Calculated properties

brüggenite (Ca(IO3)2·H2O); r²SCAN; C44: 22.2 GPa; C55: 17.6 GPa; C66: 22.1 GPa; C15: 4.8 GPa; C25: 2.6 GPa; C35: -0.2 GPa
SrAl2As2 (No. 10); r²SCAN; C11: 100 GPa; C12: 45.2 GPa; C13: 24.8 GPa; C22: 123 GPa; C23: 13.6 GPa; C33: 129 GPa
AgCd2GaS4 (I-42m); r²SCAN; C11: 80.2 GPa; C12: 56.5 GPa; C13: 56.3 GPa; C33: 74.5 GPa; C44: 26.3 GPa; C66: 28.4 GPa
Sr2CrTiO6 (C2/m); r²SCAN+U; C11: 325 GPa; C12: 117 GPa; C13: 109 GPa; C22: 348 GPa; C23: 107 GPa; C33: 354 GPa
Zn2NBr (No. 33); r²SCAN; C11: 112 GPa; C12: 43.9 GPa; C13: 26.6 GPa; C22: 63.9 GPa; C23: 27.5 GPa; C33: 90.8 GPa
Bi3CoO7 (No. 40); r²SCAN+U; C44: 54.6 GPa; C55: 37.8 GPa; C66: 58.7 GPa
CoPt5 (C2/m); r²SCAN; C46: 11.1 GPa
Sr4Mg3Ag2 (No. 12); r²SCAN; C11: 27.0 GPa; C12: 22.1 GPa; C13: 13.2 GPa; C22: 33.8 GPa; C23: 18.9 GPa; C33: 32.8 GPa
PdTeI2 (P-1); r²SCAN+rVV10; C24: 4.2 GPa; C25: -1.4 GPa; C26: -7.3 GPa; C34: -3.5 GPa; C35: -5.0 GPa; C36: -1.0 GPa
V7Sb3O24 (No. 1); r²SCAN+U; C44: 28.1 GPa; C55: 31.2 GPa; C66: 39.4 GPa; C14: 1.0 GPa; C15: 0.0 GPa; C16: 0.7 GPa
Sb8Se3S9 (No. 2); r²SCAN+rVV10; C44: 15.2 GPa; C55: 7.4 GPa; C66: 30.8 GPa; C14: 0.2 GPa; C15: -0.4 GPa; C16: 0.2 GPa
BaAg2SnTeSe3 (No. 1); r²SCAN+rVV10; C11: 48.7 GPa; C12: 24.2 GPa; C13: 26.0 GPa; C22: 45.6 GPa; C23: 24.0 GPa; C33: 65.5 GPa
Ca2CeThP4 (No. 10); r²SCAN+rVV10; C44: 59.1 GPa; C55: 53.5 GPa; C66: 42.7 GPa; C15: -15.7 GPa; C25: 13.0 GPa; C35: -5.0 GPa
Cr5O2(PO4)2 (No. 2); r²SCAN+U; C11: 91.4 GPa; C12: 57.1 GPa; C13: 59.0 GPa; C22: 198 GPa; C23: 74.1 GPa; C33: 170 GPa
Au2O2(SO4) (No. 7); r²SCAN; C44: 24.4 GPa; C55: 24.5 GPa; C66: 60.5 GPa; C15: 27.2 GPa; C25: 15.1 GPa; C35: 6.4 GPa
BaPb2BrF5 (P4/nmm); r²SCAN; C11: 67.8 GPa; C12: 37.8 GPa; C13: 29.7 GPa; C33: 52.3 GPa; C44: 11.5 GPa; C66: 34.8 GPa
V3Mn4Al (Pmmm); r²SCAN; C44: 55.6 GPa; C55: 104 GPa; C66: 104 GPa
C8H20BNaO4 (No. 18); r²SCAN+rVV10; C44: 3.6 GPa; C55: 3.6 GPa; C66: 1.3 GPa
Pb15TiO17 (No. 25); r²SCAN+rVV10; C11: 86.5 GPa; C12: 74.2 GPa; C13: 22.7 GPa; C22: 88.0 GPa; C23: 24.0 GPa; C33: 29.9 GPa
C4H14MnN8O6 (P-1); r²SCAN+rVV10; C44: 6.5 GPa; C55: 14.5 GPa; C66: 8.0 GPa; C14: -0.2 GPa; C15: -1.2 GPa; C16: -8.5 GPa
BaPd2Zn3 (Cmcm); r²SCAN; C44: 32.9 GPa; C55: 18.7 GPa; C66: 15.1 GPa
Ti6SnN (R-3m); r²SCAN; C11: 260 GPa; C12: 93.9 GPa; C13: 85.3 GPa; C33: 227 GPa; C44: 78.0 GPa; C14: 7.3 GPa
Ag2SnF7 (No. 15); r²SCAN; C11: 146 GPa; C12: 63.9 GPa; C13: 18.0 GPa; C22: 110 GPa; C23: 18.5 GPa; C33: 52.0 GPa
KSrNb2O6F (No. 71); r²SCAN; C44: 35.5 GPa; C55: 16.0 GPa; C66: 67.1 GPa